Calculated properties

NiNbB2 (Pnma)
functional: DFT (r2SCAN)
averaged Nb self-IFC: 263 N/m
averaged Ni self-IFC: 232 N/m
averaged B self-IFC: 224 N/m

delafossite copper(I) aluminate (R-3m), Ir_Al, 1 in every 7 substituted
functional: hybrid DFT (HSE06)
calculated widest DOS gap near the Fermi level EF: 3.165 eV
calculated energy gap between occupied and unoccupied states: 3.165 eV

baddeleyite titania(010) slab, top layer half a plane of O, then O
functional: DFT (r2SCAN)
Δz of surface O (positive away from the slab center): -0.14 angstrom

PdBaTe (I4_1md), mobile holes (h⁺)
functional: HSE06 + spin-orbit coupling
thermopower at 600 K for a doping level of 1e+18 cm⁻³: 630 uV/K
thermopower at 600 K for a doping level of 1e+19 cm⁻³: 433 uV/K
thermopower at 600 K for a doping level of 1e+20 cm⁻³: 243 uV/K
thermopower at 600 K for a doping level of 1e+21 cm⁻³: 92 uV/K

Ce4NS3Cl3 (Cmc21)
functional: DFT (r2SCAN)
magnetic moment: 0.18 μ_B/atom

Na5AmO6 (C2/m)
functional: DFT (r2SCAN)
cohesive energy (E_coh): 3.95 eV atom⁻¹
density: 4.98 g/cc
spin-orbit-corrected formation energy per atom: -1.999 eV atom⁻¹

corundum-type Nb2Mg4O9, Va_O, 6f position, fractional coordinates 0.29, 0, 0.25
functional: r2SCAN with HSE06 band edges
remark: further charges may be stable
transition level ε(2+/+) measured from the VBM: 3.13 eV
transition level ε(2+/+) measured down from the CBM: 2.14 eV
transition level ε(+/0) measured from the VBM: 3.63 eV
transition level ε(+/0) measured down from the CBM: 1.64 eV

ZnSr2O3 (Pnma), Li_Zn, in the growth regime where the defect forms most readily
functional: r2SCAN with HSE06 band edges
energy of defect formation with the Fermi level at the gap centre: -0.21 eV

KMoP2O7 (P21/c)
functional: r2SCAN+U
nearest-neighbour P–O distance: 1.49 angstrom
nearest-neighbour Mo–O distance: 2.07 angstrom
nearest-neighbour K–O distance: 2.73 angstrom

Pt3Sb2 (Ibam)
functional: DFT (r2SCAN)
mean atoms-in-molecules (AIM) basin volume for Pt: 20.0 Å³
mean atoms-in-molecules (AIM) basin volume for Sb: 18.3 Å³

Al2SbAs (P-4m2)
functional: r2SCAN+rVV10 and r2SCAN
electron polaron coupling constant α: 0.128
polaron binding energy E_pol (electron): 5.8 meV
electron polaron effective mass: 0.20 m₀
Fröhlich α (holes): 0.181
polaron binding energy Ep (holes): 8.2 meV
polaron mass for holes: 0.35 m₀

Nb4Zr4AgBa4K3O24 (P-43m)
functional: DFT (r2SCAN)
incompressibility: 176 GPa

K4Ni3O6 (P1)
functional: r2SCAN+U
dE_g/dP: -15.6 meV/GPa
calculated band gap volume deformation potential: 0.64 eV
calculated rate of change of the minimum vertical gap with the natural logarithm of volume: 0.56 eV
volume scaling exponent of the magnetic moment: 0.27
inverse volume compressibility: 40.9 GPa

KNdS2 (0001)/V2O5 (001) junction
functional: r2SCAN+rVV10
interface separation energy: 0.60 J m⁻²
shortest nearest-neighbor distance across the interface: 2.59 angstrom
interfacial dipole shift: -4.92 eV

Ba3Hg10In (Immm)
functional: DFT (r2SCAN)
average Bader charge of Ba: 1.33 e
average Bader charge of Hg: -0.42 e
average Bader charge of In: 0.22 e

Ir2LaO6 (P-31m)
functional: DFT (r2SCAN)
elastic modulus c11: 237 GPa
elastic modulus c12: 158 GPa
elastic modulus c13: 117 GPa
elastic modulus c33: 159 GPa
elastic modulus c44: 55.3 GPa
elastic modulus c15: 14.8 GPa

Ge7Si25 (P1)
functional: DFT (r2SCAN)
dE_g/dP: -19.8 meV/GPa
calculated band gap volume deformation potential: 1.81 eV
calculated rate of change of the minimum vertical gap with the natural logarithm of volume: 1.65 eV
inverse volume compressibility: 91.6 GPa

PdCoO2 (01-12)/cubic C (110) junction
functional: r2SCAN+rVV10
shortest nearest-neighbor distance across the interface: 1.39 angstrom

Pt8WV2 (C2/m)
functional: DFT (r2SCAN)
elastic modulus c11: 423 GPa
elastic modulus c12: 204 GPa
elastic modulus c13: 145 GPa
elastic modulus c22: 376 GPa
elastic modulus c23: 206 GPa
elastic modulus c33: 437 GPa

MgMoTeO6 (magnesium tellurite molybdate) (P2_12_12), Mg_Te
functional: r2SCAN+rVV10 with HSE06 band edges
remark: further charges may be stable
transition level ε(−/2−) measured from the VBM: 2.01 eV
transition level ε(−/2−) measured down from the CBM: 2.18 eV

TiY3O6 (R-3)
functional: r2SCAN+U
remark: the magnetic order is undecided
magnetic moment: 0.10 μ_B/atom

CuTi3 (Pm-3n)
functional: DFT (r2SCAN)
softest optical mode frequency at q = 0 (negative if unstable): 129.0 cm^-1

Zn2Pt2ZrSc (P-3m1)
functional: DFT (r2SCAN)
density of electronic states at εF: 0.51 per eV per atom

stannite-type HgCu2SiTe4, -1% [100] uniaxial strain
functional: hybrid DFT (HSE06)
c lattice constant: 11.97 angstrom
density: 6.392 g/cc
avg. NN distance rNN: 2.589 angstrom
shortest Cu–neighbor distance in the first coordination shell: 2.589 angstrom
longest Cu–X distance (X = first-shell neighbor): 2.590 angstrom
mean transverse strain ε_trans: 0.379 %
observed: unstrained HgCu2SiTe4 (stannite, I-42m): density = 6.551 g/cm³ (300 K, X-ray); unstrained HgCu2SiTe4 (tetragonal, I-42m): c = 11.835 Å